{"formula": "triclinic C₁₂H₁₂CdN₁₂", "sg": "P1̄", "case": "conduction electrons", "xc": "HSE06 with spin–orbit coupling", "thermoelectric power (TEP) at 600 K with doping of 1e+18 per cubic centimetre [μV/K]": -720, "thermoelectric power (TEP) at 600 K with doping of 1e+19 per cubic centimetre [μV/K]": -522, "thermoelectric power (TEP) at 600 K with doping of 1e+20 per cubic centimetre [μV/K]": -324, "thermoelectric power (TEP) at 600 K with doping of 1e+21 per cubic centimetre [μV/K]": -132}
{"formula": "tetragonal YBi₂O₄Br", "sg": "P4/mmm", "case": "valence-band holes", "xc": "r2SCAN with spin–orbit coupling", "thermoelectric power (TEP) at 600 K with doping of 1e+18 per cubic centimetre [μV/K]": 686, "thermoelectric power (TEP) at 600 K with doping of 1e+19 per cubic centimetre [μV/K]": 488, "thermoelectric power (TEP) at 600 K with doping of 1e+20 per cubic centimetre [μV/K]": 295, "thermoelectric power (TEP) at 600 K with doping of 1e+21 per cubic centimetre [μV/K]": 132}